First-principles data

With r2SCAN+rVV10, we obtain for Cs2GeOSeS [C2/m] an average volume of cesium atoms by Bader partitioning of 39.8 Å3, an average volume of germanium atoms by Bader partitioning of 12.2 Å3, an average volume of oxygen atoms by Bader partitioning of 19.3 Å3, an average volume of selenium atoms by Bader partitioning of 43.3 Å3 and an average volume of sulfur atoms by Bader partitioning of 37.2 Å3.